Calculated properties

Within r2SCAN+rVV10, As5 Ba8 Se1 in #82 is found to have a Ba 5d contribution to N(EF) in states per eV per Ba atom of 0.26, an As 4s contribution to N(EF) in states per eV per As atom of 0.006, an As 4p contribution to N(EF) in states per eV per As atom of 1.73 and a Se 4p contribution to N(EF) in states per eV per Se atom of 0.097. Ti5TaRh6 in Immm was studied in DFT-r2SCAN, where its Ti 3d contribution to N(EF) in states per eV per Ti atom equals 0.64, its Ta 5d contribution to N(EF) in states per eV per Ta atom equals 0.74 and its Rh 4d contribution to N(EF) in states per eV per Rh atom equals 0.24. Within DFT-r2SCAN, Ge1 N2 Zr3 in #194 is found to have a Zr 4d contribution to N(EF) in states per eV per Zr atom of 0.44, a Ge 4s contribution to N(EF) in states per eV per Ge atom of 0.036, a Ge 4p contribution to N(EF) in states per eV per Ge atom of 0.22 and a N 2p contribution to N(EF) in states per eV per N atom of 0.085. Ag1 Sb2 Se4 in #12 was studied in r2SCAN+rVV10, where its Ag 4d contribution to N(EF) in states per eV per Ag atom equals 0.15, its Sb 5s contribution to N(EF) in states per eV per Sb atom equals 0.19, its Sb 5p contribution to N(EF) in states per eV per Sb atom equals 0.054 and its Se 4p contribution to N(EF) in states per eV per Se atom equals 0.43. Within r2SCAN+U, As1 Cu1 O6 Pt1 in #15 is found to have a Cu 3d contribution to N(EF) in states per eV per Cu atom of 0.12, a Pt 5d contribution to N(EF) in states per eV per Pt atom of 0.67, an As 4s contribution to N(EF) in states per eV per As atom of 0.009, an As 4p contribution to N(EF) in states per eV per As atom of 0.017 and an O 2p contribution to N(EF) in states per eV per O atom of 0.29. Within DFT-r2SCAN, Au1 Cu2 Sb8 Y4 in #121 is found to have an Y 4d contribution to N(EF) in states per eV per Y atom of 0.24, a Cu 3d contribution to N(EF) in states per eV per Cu atom of 0.089, an Au 5d contribution to N(EF) in states per eV per Au atom of 0.080, a Sb 5s contribution to N(EF) in states per eV per Sb atom of 0.026 and a Sb 5p contribution to N(EF) in states per eV per Sb atom of 0.33. Within DFT-r2SCAN, Ga2 La1 Mg2 Zn2 in #166 is found to have a La 5d contribution to N(EF) in states per eV per La atom of 0.70, a La 4f contribution to N(EF) in states per eV per La atom of 0.061, a Zn 3d contribution to N(EF) in states per eV per Zn atom of 0.007, a Ga 4s contribution to N(EF) in states per eV per Ga atom of 0.006 and a Ga 4p contribution to N(EF) in states per eV per Ga atom of 0.19. Within DFT-r2SCAN, Mn2 Ni9 Ta1 in #123 is found to have a Ta 5d contribution to N(EF) in states per eV per Ta atom of 0.37, a Mn 3d contribution to N(EF) in states per eV per Mn atom of 0.17 and a Ni 3d contribution to N(EF) in states per eV per Ni atom of 0.49. Within DFT-r2SCAN, Sr2CuAu3Sn4 in P-4m2 is found to have a Sr 4d contribution to N(EF) in states per eV per Sr atom of 0.32, a Cu 3d contribution to N(EF) in states per eV per Cu atom of 0.12, an Au 5d contribution to N(EF) in states per eV per Au atom of 0.094, a Sn 5s contribution to N(EF) in states per eV per Sn atom of 0.065 and a Sn 5p contribution to N(EF) in states per eV per Sn atom of 0.46. Au4 Ga3 In1 Y2 in #115 was studied in DFT-r2SCAN, where its Y 4d contribution to N(EF) in states per eV per Y atom equals 0.84, its Au 5d contribution to N(EF) in states per eV per Au atom equals 0.11, its In 5s contribution to N(EF) in states per eV per In atom equals 0.035, its In 5p contribution to N(EF) in states per eV per In atom equals 0.32, its Ga 4s contribution to N(EF) in states per eV per Ga atom equals 0.042 and its Ga 4p contribution to N(EF) in states per eV per Ga atom equals 0.44. RbMo6Se7 in R-3 was studied in DFT-r2SCAN, where its Mo 4d contribution to N(EF) in states per eV per Mo atom equals 0.49 and its Se 4p contribution to N(EF) in states per eV per Se atom equals 0.25. Ni1 O4 P1 in #5 was studied in r2SCAN+U, where its Ni 3d contribution to N(EF) in states per eV per Ni atom equals 0.13, its P 3p contribution to N(EF) in states per eV per P atom equals 0.004 and its O 2p contribution to N(EF) in states per eV per O atom equals 0.12. Ni6GaAl3 in P21/m was studied in DFT-r2SCAN, where its Ni 3d contribution to N(EF) in states per eV per Ni atom equals 0.62, its Ga 4s contribution to N(EF) in states per eV per Ga atom equals 0.052, its Ga 4p contribution to N(EF) in states per eV per Ga atom equals 0.28 and its Al 3p contribution to N(EF) in states per eV per Al atom equals 0.24. Within DFT-r2SCAN, Au1 In1 Mg1 Pt1 in #99 is found to have a Pt 5d contribution to N(EF) in states per eV per Pt atom of 0.24, an Au 5d contribution to N(EF) in states per eV per Au atom of 0.064, an In 5s contribution to N(EF) in states per eV per In atom of 0.11 and an In 5p contribution to N(EF) in states per eV per In atom of 0.30. Within r2SCAN+U, cubic BaFeO3 is found to have a Ba 5d contribution to N(EF) in states per eV per Ba atom of 0.005, a Fe 3d contribution to N(EF) in states per eV per Fe atom of 0.093 and an O 2p contribution to N(EF) in states per eV per O atom of 0.24. Au1 Co2 Sc5 in #140 was studied in DFT-r2SCAN, where its Sc 3d contribution to N(EF) in states per eV per Sc atom equals 0.64, its Co 3d contribution to N(EF) in states per eV per Co atom equals 0.35 and its Au 5d contribution to N(EF) in states per eV per Au atom equals 0.052.